ScPt₂Cd in Fm-3m, #225 by revTPSS => unit-cell volume (16 atoms) 273.1 Å³